First-principles data

Within optPBE-vdW, tetragonal Mg₂WRh₃ intermetallic (P4/mmm) is found to have a D(E) averaged from about 0.4 eV below to about 0.4 eV above E_F of 0.618 states/eV per atom.